Calculated properties

| Crystal | Symmetry | Method | Result |
|---|---|---|---|
| LaSH | P-6m2 | DFT (PBEsol) | unit cell volume (3 atoms) 52.90 Å³ |
| Al6PAs4Sb | P3m1 | GFN1-xTB (tight binding) | unit cell volume 265.5 Å³; number of formula units Z 1 |
| Ga2Cs3BTe2S4 | P-1 | r2SCAN+rVV10 | unit cell volume (24 atoms) 880.8 Å³ |
| ordered Rb1.5K0.5SrPb | Pm | DFT (PBEsol) | volume of the conventional unit cell 409.3 Å³; number of atoms in the cell 8 |
| chalcopyrite ZnGeP2 | - | HSE06+D3 | unit cell volume (Z = 4) 310.1 Å³ |
| MoBa2N3 | Cmce | r2SCAN meta-GGA | volume of the unit cell 945.1 Å³; number of atoms in the cell 48; volume per atom 19.69 Å³ |
| MgV4Co5 | P4/mmm | DFT (PBEsol) | cell volume V 120.5 Å³; number of formula units Z 1 |
| Sr3As2P | P-62m | HSE06 hybrid DFT | volume of the unit cell 359.8 Å³; number of atoms in the cell 12 |
| CsCl-type AlCo | - | DFT (PBEsol) | unit cell volume (2 atoms) 22.49 Å³ |
| Ru3W | Pm-3m | BLYP | cell volume V (4 atoms) 59.85 Å³; volume per atom 14.96 Å³ |
| ZrPt2 | Immm | TM | cell volume V 103.2 Å³; number of atoms in the cell 6; volume per atom 17.19 Å³ |
| HgZn5SSe5 | R3 | r2SCAN meta-GGA | conventional cell volume (hexagonal axes) 834.6 Å³; number of formula units Z 3 |
| Zn3CdS4 | Amm2 | r2SCAN-L | conventional cell volume 337.2 Å³; number of formula units Z 2; volume per atom 21.07 Å³ |
| SnInTi4 | P-6m2 | DFT-LDA | conventional cell volume (6 atoms) 103.0 Å³; volume per atom 17.16 Å³ |
| CrV2C2 | Cmc2_1 | DFT (PBEsol) | unit cell volume 186.1 Å³; number of atoms in the cell 20 |
| SnPb4S5 | I4/mmm | DFT (PBEsol) | volume of the unit cell (20 atoms) 504.4 Å³; volume per atom 25.22 Å³ |
| GaTl2Ni3 | P6_3/mmc | DFT (PBE) | cell volume V 188.4 Å³; number of atoms in the cell 12 |
| Eu3S4 | I-43d | revPBE+D3 | unit cell volume 597.0 Å³; number of atoms in the cell 28 |
| D022 Al3V | - | r2SCAN meta-GGA | unit cell volume 115.5 Å³; number of formula units Z 2 |
| Fe5BeO8 | F-43m | PBE+U | unit cell volume (Z = 4) 571.8 Å³ |
| NdRbO2 | R-3m | MS-B86bl | volume of the unit cell (hexagonal axes, 12 atoms) 230.0 Å³ |
| RuInNiLaO6 | C2 | r2SCAN+U | conventional cell volume 280.2 Å³; number of atoms in the cell 20; volume per atom 14.01 Å³ |
| GaBP2 | P-6m2 | rVV10 | unit-cell volume 84.40 Å³; number of formula units Z 1; volume per atom 21.10 Å³ |
| Cd2PbSeTe2 | Cm | DFT (PBEsol) | unit cell volume 420.3 Å³; number of formula units Z 2 |
| GaScO3 | R-3 | SevenNet-l3i5 (machine-learned potential) | unit-cell volume (hexagonal axes) 329.3 Å³; number of formula units Z 6 |
| SnHf3S8 | P-3m1 | PBE+D3(BJ) | cell volume (Z = 1) 261.4 Å³ |
| CsK2MnS4 | I-42m | r2SCAN meta-GGA | unit cell volume 522.5 Å³; number of formula units Z 2; volume per atom 32.66 Å³ |
| Sc5Sb4Se | I4/m | PET-OMAD-S (machine-learned potential) | unit cell volume (Z = 2) 469.8 Å³; volume per atom 23.49 Å³ |
| Zn3SeTe2 | P6_3mc | r2SCAN meta-GGA | conventional cell volume (Z = 2) 319.5 Å³ |
| Mg3NF3 | Pm-3m | r2SCAN meta-GGA | unit-cell volume 73.85 Å³; number of atoms in the cell 7 |
| WVZr | Imma | r2SCAN meta-GGA | volume of the unit cell (12 atoms) 209.8 Å³; volume per atom 17.48 Å³ |
| MnHfC | P-62m | PET-OMat-S (machine-learned potential) | conventional cell volume (9 atoms) 101.2 Å³; volume per atom 11.25 Å³ |